Task: estimate the LDA result for Hf$_{2}$SnGeO$_{8}$ (C222, orthorhombic).
Answer: conventional cell volume 305.6 Å³ and number of formula units Z 2

Q: What does PET-OMAD-S (machine-learned potential) give for CaSrO$_{4}$ (I422, tetragonal)?
A: The unit cell volume is 148.0 Å³ and the number of formula units Z is 2.

Task: estimate the PBEsol result for AgTaF$_{6}$ (P4$_{2}$/mcm, tetragonal).
Answer: volume of the conventional unit cell 236.5 Å³ and number of atoms in the cell 16

Task: estimate the r2SCAN result for Al2B2P2O11 (Imm2).
Answer: conventional cell volume 665.4 Å³, number of formula units Z 2 and volume per atom 19.57 Å³